Q: What does DFT-PBE give for intermetallic ZrAuGa [P6̄m2]?
A: The cell volume (Z = 2) is 112.9 Å³.

Q: What does DFT-PBEsol give for indium aluminum phosphide (InAlP₂) [Pmn2₁]?
A: The volume of the conventional unit cell is 181.9 Å³ and the number of atoms in the cell is 8.